First-principles data

Compound & Space group & System & Method & Remark & Result \\
\hline
tetragonal ordered AgIn$_{0.5}$Al$_{0.5}$Te$_{2}$ & I-4 & Ag antisite on the In site & r2SCAN+rVV10 with HSE06 band edges & further charges may be stable & (−1/−2) thermodynamic transition level above the valence band edge 0.89 eV; (−1/−2) thermodynamic transition level below the conduction band edge 0.64 eV \\
orthorhombic Cs$_{2}$RuBr$_{2}$F$_{4}$ & Fmmm & - & r2SCAN+rVV10 & - & energy above hull (E$_{hull}$) 30 meV per atom; atomization energy per atom 3.79 eV atom⁻¹; density 4.72 g/cm3 \\